Computed values

Zr2Ni2Sn [Cmmm] / r2SCAN / free-carrier plasma energy without interband screening 4.30 eV / lowest principal unscreened plasma frequency 2.69 eV / position of the lowest plasmon resonance 16.05 eV / solar absorptance of an opaque sample 44 % / visible light transmittance of a 10 nm film 21 % / energy width ΔE of the hyperbolic window 0.00 eV